First-principles data

According to r2SCAN, TaW$_{2}$ [#194] has a formation energy of 0.09 eV per atom.

According to r2SCAN, Ca4Ga3Si [Pmm2] has a formation energy of -0.56 eV per atom.

According to r2SCAN, La4IrIn3 [P4/mmm] has a formation energy of -0.64 eV per atom.

According to r2SCAN, Al$_{2}$Tl$_{2}$OSe$_{3}$ [#156] has a formation energy of -0.90 eV per atom.

According to r²SCAN+rVV10, C$_{24}$H$_{30}$N$_{6}$O$_{6}$S$_{4}$ [#2] has a formation energy of -0.27 eV per atom.